formula; space group; case; method; result
cubic Laves phase LaRh2 (100); -; half a plane of La termination above 2 Rh; r2SCAN meta-GGA; work function 3.26 eV
CsOsNbO6; Imma; -; r2SCAN meta-GGA; "absolute local spin moment on Os including SOC 0.78 μB; net spin moment μ_S from a spin-orbit calculation 1.87 μB per formula unit"
CsKSb2SSe3; P1; -; DFT (PBEsol); heat of formation -0.68 eV/atom
CuGa5Se8; P-42m; -; r2SCAN meta-GGA; electron band mass 0.16 m0
Ta6PtAl; Pm-3, cubic; in the V6PtAl lattice; r2SCAN meta-GGA; "Poisson's ratio (Voigt–Reuss–Hill average) 0.345; longitudinal acoustic velocity (polycrystalline average) 6.070 km s⁻¹; polycrystalline transverse sound velocity 2.951 km s⁻¹; Debye temperature derived from elastic moduli 413.0 K"
ScHf3Ni2; Pmc2_1, orthorhombic; -; r2SCAN meta-GGA; "CIELAB lightness 74; color coordinate a* 2; yellowness (b*) 3; CIE 1976 a,b chroma 4"
Ca2TaNO3; Cmcm, orthorhombic; -; DD-r2SCANH; computed min. direct gap 2.655 eV
Ba2PbIrO6; C2/m, monoclinic; -; r2SCAN meta-GGA; electron band mass 1.10 m0